Computed values

Crystal; Space group; Theory; Bandgap calculated with the HSE06 hybrid functional [eV]
FeLa2KO4; P-3m1, trigonal; DFT-HSE06; 1.05
Sr2MnO3Cl; P4/nmm; DFT-HSE06; 0.71